Simulation summary

Ba3Sr3As2P4 (P-62m) | r2SCAN+rVV10 | conduction-band effective mass 0.44 m_e
orthorhombic Si2N2O(100) covered by hexagonal InGaO3(0001) | r2SCAN+rVV10 | minimum interfacial distance 1.69 angstrom
ZrVSi (P4/nmm) | DFT (r2SCAN) | centroid of the Zr-projected phonon DOS 183 cm-1 | centroid of the V-projected phonon DOS 244 cm-1 | centroid of the Si-projected phonon DOS 334 cm-1
orthorhombic BaAu2P4 (Fddd), +2% isotropic strain within the (010) plane | PET-MAD-S 1.6 (machine-learned potential) (remark: without LO-TO splitting) | highest phonon wavenumber at q = 0 (without LO–TO splitting) 442 cm-1